First-principles data

Compound	Symmetry	Case	Method	Remark	Result	expt.
non-crystalline Zr0.3333O0.6667	-	Zr-site Rh, mean over sites	r²SCAN	the same calculation in HSE06 failed its lab check; a learned potential made the glass	(+/0) thermodynamic transition level above the valence band edge 0.78 eV; (0/-) thermodynamic transition level above the valence band edge 1.42 eV; (-/2-) thermodynamic transition level above the valence band edge 2.77 eV; (2-/3-) thermodynamic transition level above the valence band edge 3.18 eV; (+/-) thermodynamic transition level above the valence band edge 1.10 eV	-
2H-MoTe2	P6_3/mmc	-	rVV10	-	lowest Γ-point phonon frequency excluding acoustic modes (imaginary reported as negative) 22.93 cm-1	-
orthorhombic Hf2ZnAl	Amm2	-	r²SCAN	-	Zn–Al nearest-neighbor distance 2.54 Å; Hf–Zn nearest-neighbor distance 2.85 Å; Hf–Al nearest-neighbor distance 2.86 Å	-
monoclinic Cu2ZrTe3	C2/m	H at an interstitial site	r2SCAN+rVV10 with HSE06 band edges	-	(0/-) thermodynamic transition level above the valence band edge 0.07 eV; (0/-) thermodynamic transition level below the conduction band edge 0.23 eV	-
SnZnS2	-	Cu substituting for Zn in a sheet, 1 in 8	GAM	doubtful: it includes the strain energy of another functional's geometry	ΔE_sub 1.39 eV	-
orthorhombic CrCoP2	Pmc2_1	-	r²SCAN	-	Co–P nearest-neighbor distance 2.22 Å; Cr–P nearest-neighbor distance 2.30 Å	-
defect chalcopyrite ZnGa2Se4	-	Zn-site Li	r2SCAN with HSE06 band edges	further charges may be stable	300 K emission peak width (FWHM) for capture of a CBM electron by the 0 charge state 0.35 eV	-
P4/mmm FeNi(100) on F-43m GaSb(110)	-	-	r2SCAN+rVV10 with HSE06 band edges	this method failed a lab check: a barrier's change between two metals on one substrate	n-SBH 0.50 eV; p-SBH 0.12 eV	-
monoclinic Hg3PaTe2Cl6	P2_1/c	-	r2SCAN+rVV10	-	Pa–Cl nearest-neighbor distance 2.65 Å; Hg–Te nearest-neighbor distance 2.69 Å	-
monoclinic Ca2MnNbO6	P2_1/m	-	r2SCAN+U	-	compression modulus 157 GPa	-
orthorhombic Cs3RbC4N4	Fmm2	-	HSE06	-	mass density 2.662 g/cm3; mean distance to the closest neighbouring atom 1.839 Å; lattice constant a 9.536 Å; b-axis length 13.78 Å; c-axis length 11.17 Å; mean separation ⟨d⟩ between rubidium and its 8 closest neighbors 3.274 Å	-
rhombohedral Cd2Zn3Se5	R3m	-	MACE-MPA-0 (machine-learned potential)	-	ΔEf -0.67 eV per atom	-
monoclinic Bi23AuAl8O48	Pm	-	r2SCANh	-	theoretical band gap 2.66 eV	-
Mo on 4H-SiC(0001)	-	-	r2SCAN with HSE06 band edges	this method failed its lab check	n-SBH 0.99 eV; p-SBH 2.14 eV	Mo on SiC (4H): Schottky barrier for electrons 0.68 eV (298 K, sputtered Mo contact, no nitrogen); Mo on SiC (6H): Schottky barrier for holes 1.6 eV (300 K, p-type, I-V)
trigonal Zr6CO2	P-31m	-	r²SCAN	-	second-order elastic constant C11 275 GPa; second-order elastic constant C12 119 GPa; second-order elastic constant C13 105 GPa; second-order elastic constant C33 286 GPa; second-order elastic constant C44 55.6 GPa; second-order elastic constant C15 -17.8 GPa	-
SrHg2F8	I-4	-	HSE06	-	theoretical min. direct gap 2.26 eV; theoretical band gap including spin-orbit coupling 2.21 eV	-